{"formula": "WNb₂Mo₃", "sg": "P4/mmm", "xc": "GGA-PBEsol", "unit cell volume [Å³]": 96.18, "number of formula units Z": 1}
{"formula": "Pd₂CoNiSb₈", "sg": "P-1", "xc": "r2SCAN+rVV10", "volume of the conventional unit cell (12 atoms) [Å³]": 257.1, "volume per atom [Å³]": 21.42}
{"formula": "Ba₂Sr₂BeO₅", "sg": "C2/m", "xc": "r²SCAN", "unit-cell volume [Å³]": 657.2, "number of formula units Z": 4}
{"formula": "alpha-titanium", "sg": "P6₃/mmc", "xc": "MEAM (force field)", "unit cell volume (2 atoms) [Å³]": 34.70}
{"formula": "rhombohedral antimony(III) selenide", "xc": "r2SCAN+D3(BJ)", "volume of the conventional unit cell (hexagonal axes, 15 atoms) [Å³]": 405.1, "volume per atom [Å³]": 27.00}
{"formula": "alpha-cristobalite-like carbon dioxide", "xc": "GGA-PBEsol", "volume of the conventional unit cell (Z = 4) [Å³]": 90.82}
{"formula": "Pb₅HgSeTe₅", "sg": "P3m1", "xc": "GGA-PBEsol", "conventional cell volume (12 atoms) [Å³]": 378.0, "volume per atom [Å³]": 31.50}
{"formula": "BaMg(CO₃)₂ (barium magnesium carbonate)", "sg": "R-3c", "xc": "HSE", "conventional cell volume (hexagonal axes, 60 atoms) [Å³]": 742.2}
{"formula": "V₂AuCu", "sg": "P4mm", "xc": "SOGGA11", "conventional cell volume (4 atoms) [Å³]": 58.62}
{"formula": "W2IrPt", "sg": "I4/mmm", "xc": "GGA-PBEsol", "unit cell volume [Å³]": 119.0, "number of formula units Z": 2}
{"formula": "AgAu₆In₂", "sg": "C2/m", "xc": "SevenNet-l3i5 (machine-learned potential)", "cell volume V [Å³]": 341.2, "number of formula units Z": 2}
{"formula": "NaLiSe₂", "sg": "P-6m2", "xc": "GGA-PBEsol", "cell volume [Å³]": 350.9, "number of formula units Z": 4}
{"formula": "Ni₂IrPt₅", "sg": "Pbam", "xc": "r²SCAN", "unit-cell volume [Å³]": 226.2, "number of formula units Z": 2}
{"formula": "BaCuSi", "sg": "P2₁3", "xc": "rev-vdW-DF2", "cell volume [Å³]": 287.6, "number of atoms in the cell": 12, "volume per atom [Å³]": 23.97}
{"formula": "Pb₃SnS₂Se₂", "sg": "Cmmm", "xc": "PET-MAD-S 1.6 (machine-learned potential)", "cell volume [Å³]": 442.8, "number of formula units Z": 2, "volume per atom [Å³]": 27.67}
{"formula": "B2 PdAl", "xc": "GGA-PBEsol", "volume of the unit cell (Z = 1) [Å³]": 28.49}
{"formula": "NaLaOs₄P₄", "sg": "Cmmm", "xc": "r2SCAN+rVV10", "cell volume [Å³]": 341.4, "number of formula units Z": 2}
{"formula": "AgGaSeTe", "sg": "Cc", "xc": "GGA-PBEsol", "unit cell volume [Å³]": 431.2, "number of atoms in the cell": 16, "volume per atom [Å³]": 26.95}
{"formula": "SbO2", "sg": "I41/amd", "xc": "PET-OMAD-S (machine-learned potential)", "unit cell volume (12 atoms) [Å³]": 186.2}
{"formula": "SnV₂O₆", "sg": "P-31m", "xc": "r²SCAN", "volume of the conventional unit cell (Z = 1) [Å³]": 93.51}
{"formula": "SrMgPH", "sg": "P4/nmm", "xc": "r²SCAN", "unit cell volume [Å³]": 157.2, "number of formula units Z": 2, "volume per atom [Å³]": 19.65}
{"formula": "SnSi₂", "sg": "Imma", "xc": "GGA-PBEsol", "cell volume (12 atoms) [Å³]": 288.0}
{"formula": "Sc2IrO6", "sg": "P42/mnm", "xc": "r²SCAN", "cell volume (18 atoms) [Å³]": 210.1}
{"formula": "K₂Zn₂STe₂", "sg": "C2/m", "xc": "PET-OMAD-S (machine-learned potential)", "unit cell volume [Å³]": 405.9, "number of atoms in the cell": 14, "volume per atom [Å³]": 29.00}
{"formula": "Y2Au2Ga", "sg": "Cmmm", "xc": "PET-MAD-S 1.6 (machine-learned potential)", "unit cell volume [Å³]": 221.0, "number of atoms in the cell": 10}
{"formula": "Ti3Os3Si2P", "sg": "P-62m", "xc": "r2SCAN+rVV10", "unit-cell volume [Å³]": 126.9, "number of formula units Z": 1}
{"formula": "Ba2CoGa3O8", "sg": "P21", "xc": "PBE+U", "unit cell volume [Å³]": 455.8, "number of atoms in the cell": 28, "volume per atom [Å³]": 16.28}
{"formula": "Li2BeH4", "sg": "Pna21", "xc": "GGA-PBEsol", "volume of the conventional unit cell (Z = 4) [Å³]": 246.4}
{"formula": "Na₂PdO₂", "sg": "Cmc2₁", "xc": "r2SCAN0", "unit cell volume (Z = 4) [Å³]": 251.9}
{"formula": "AlP2O6F", "sg": "C2/c", "xc": "r²SCAN", "cell volume [Å³]": 494.4, "number of atoms in the cell": 40}
{"formula": "Lu₂Y₂GaN₅", "sg": "R-3m", "xc": "r²SCAN", "cell volume V (hexagonal axes) [Å³]": 391.6, "number of formula units Z": 3}
{"formula": "PtPdFe₂", "sg": "Pmmm", "xc": "PET-OMat-S (machine-learned potential)", "volume of the unit cell (Z = 1) [Å³]": 55.59}